DFT results

Task: estimate the r2SCAN+D3(BJ) result for Mo2 S5 Se3 Ta2 (#156).
Answer: lattice parameter a 3.295 Å and c-axis lattice parameter 25.05 Å

Task: estimate the r2SCAN result for Al4 Ga2 Lu1 P7 (#44).
Answer: lattice parameter a 3.914 Å, b 3.915 Å, c-axis lattice parameter 39.36 Å, theoretical density 3.520 g/cm³, average nearest-neighbor distance ⟨d_NN⟩ 2.393 Å and d_min(Ga–first shell) 2.378 Å